Calculated properties

Task: estimate the r2SCAN + SOC result for hole-type charge carriers in InAsSe3 in C2/m, no. 12 (remark: The undoped crystal's own electrons and holes change the coefficient by 10 μV/K or more up to 10¹⁹ per cm³ at 600 K and up to 10²⁰ at 900 K, and the second set's often at heavier doping and lower temperature too. Those values, of which some even have their sign reversed, hang on the gap, and on giving electrons and holes the same relaxation time. r2SCAN usually makes a gap too narrow. HSE06 gives these bands a gap of 0.87 eV).
Answer: Seebeck coefficient at 900 K (doping 1e+20 per cm³) 257 μV/K

Q: What does DFT-r2SCAN give for PdPt14Ge in Cmmm, no. 65?
A: The states at the Fermi level is 1.01 per eV per atom.

Q: What does DFT-r2SCAN give for YScB4 in P6/mmm, no. 191?
A: The permittivity at 633 nm (ε1) is 6.1 and the permittivity at 633 nm (ε2) is 9.6.

Q: What does DFT-HSE06 give for a vacancy of Si next to interstitial H in ZrSiO4 in I41/amd (remark: the host may rearrange around v_Si–H_i(+1))?
A: The net spin moment (charge +1) is 0 μB.

Task: estimate the r2SCAN+U result for BaMn3Cr4O12 in Im-3, no. 204.
Answer: nearest neighbours (Mn–O) 1.93 Å, nearest neighbours (Cr–O) 1.98 Å and nearest neighbours (Ba–O) 2.71 Å

Task: estimate the DFT-PBEsol result for magnesium germanium nitride in R-3m, no. 166 (ε_biax = -1.5% in the (10-10) plane).
Answer: volume 9 Å³ per atom

Q: What does DFT-PBEsol give for CsRbK2Au2Sb2 in Pm, no. 6 (ε_biax = -0.5% in the (001) plane)?
A: The volume is 36 Å³ per atom.

Task: estimate the HSE06 + SOC result for hole-type charge carriers in chalcopyrite magnesium silicon nitride.
Answer: highest power factor over relaxation time (300 K) 29 ×10¹⁰ W/(m K² s), highest power factor over relaxation time (600 K) 56 ×10¹⁰ W/(m K² s) and highest power factor over relaxation time (900 K) 67 ×10¹⁰ W/(m K² s)

Task: estimate the r2SCAN+rVV10 result for La4Sb2AsSe in P2/m, no. 10.
Answer: band centre from the Fermi level (filled shells, Se 4p) -4.14 eV

Q: What does DFT-r2SCAN give for ZrVSi on ZnO(10-10)?
A: The interface energy is -2.42 J/m².

Task: estimate the DFT-r2SCAN result for Rh2MnGa in Fm-3m, no. 225.
Answer: log moment slope with log volume 0.42 and hydrostatic bulk modulus 199 GPa

Task: estimate the r2SCAN+D3(BJ)-ATM result for C13H10N4O5 in C2, no. 5 (under biaxial strain of +3% in the (010) plane, other dimensions fixed).
Answer: energy relative to the unstrained cell 1.683 meV/atom and mean in-plane stress, positive in tension 0.800 GPa

Q: What does r2SCAN + SOC give for electrons in SrLaI4 in C2/c (remark: The undoped crystal's own electrons and holes change the coefficient by 10 μV/K or more up to 10²⁰ per cm³ at 300 K, up to 10²⁰ at 600 K and up to 10²¹ at 900 K, and the second set's often at heavier doping and lower temperature too. Those values, of which some even have their sign reversed, hang on the overlap, and on giving electrons and holes the same relaxation time. r2SCAN can close a real gap)?
A: The Seebeck coefficient at 900 K (doping 1e+18 per cm³) is 17 μV/K, the Seebeck coefficient at 900 K (doping 1e+19 per cm³) is 17 μV/K, the Seebeck coefficient at 900 K (doping 1e+20 per cm³) is 17 μV/K and the Seebeck coefficient at 900 K (doping 1e+21 per cm³) is 35 μV/K.

Q: What does DFT-r2SCAN give for LuNi2Ge3 in I4/mmm?
A: The density is 8.87 g/cm³, the energy above competing phases is 4 meV/atom, the cohesive energy is 4.75 eV/atom and the states at Fermi level is 0.45 per eV per atom.

Q: What does DFT-r2SCAN give for AgSbO3 in Fd-3m?
A: The electrons per atom (filled shells, O 2p) is 5.1 and the band centre from the valence band top (filled shells, O 2p) is -3.14 eV.

Task: estimate the DFT-PBEsol result for the (100) surface of NaMgSb in P4/nmm, no. 129 (thickness t = 11.5 Å).
Answer: surface electron affinity 3.4 eV

Q: What does PBEsol+DMFT give for Fe2Rh8Zn2SnPb3 in I4/mmm, no. 139 ([001] axis strained uniaxially by -1.6%)?
A: The largest lasting moment of a d shell in the paramagnet is 2.898 μB and the largest instantaneous moment of a d shell is 3.012 μB.

Task: estimate the DFT-r2SCAN result for Sc4Nb5C4N5 in P63mc.
Answer: volume 11 Å³ per atom

Q: What does DFT-r2SCAN give for HfCo4Cu in F-43m, no. 216?
A: The interband ε2 (0.5 eV) is 57, the interband ε2 (0.75 eV) is 66, the interband ε2 (1 eV) is 71, the interband ε2 (1.25 eV) is 32, the interband ε2 (1.5 eV) is 38 and the interband ε2 (2 eV) is 19.

Task: estimate the DFT-HSE06 result for Cl at the S position (ClS) in RuPS in P21/c, no. 14.
Answer: transition level above valence band (+1/0) 0.57 eV, transition level below conduction band (+1/0) 0.66 eV, transition level above valence band (0/-1) 0.95 eV and transition level below conduction band (0/-1) 0.29 eV

Task: estimate the DFT-r2SCAN result for BaRh2Ge2 in Fddd.
Answer: unscreened plasma energy of free electrons 3.11 eV, least unscreened plasma energy over polarisations 2.51 eV, lowest plasmon 12.11 eV, sunlight absorbed by an opaque piece 51 %, daylight through a 10 nm film 41 % and width of hyperbolic range 0.00 eV

Q: What does DFT-r2SCAN give for Ca5PdZn4 in P4/mmm?
A: The electrons per atom (filled shells, Pd 4d) is 9.7, the band centre from the Fermi level (filled shells, Pd 4d) is -2.78 eV, the electrons per atom (filled shells, Zn 3d) is 10 and the band centre from the Fermi level (filled shells, Zn 3d) is -7.19 eV.

Q: What does r2SCAN+rVV10 give for ZrSnS4 in C2/m?
A: The field gradient Vzz (Zr) is 4.66 ×10²¹ V/m², the field gradient's asymmetry (Zr) is 0.28, the quadrupole coupling size (Zr) is 19.9 MHz, the highest NQR line (Zr) is 5.87 MHz, the field gradient Vzz (Sn) is 5.06 ×10²¹ V/m² and the field gradient's asymmetry (Sn) is 0.15.

Q: What does r2SCAN with HSE06's shift give for amorphous Si36As24Te40 (at.%) (remark: a learned potential made the glass)?
A: The refractive index at 1550 nm is 3.236.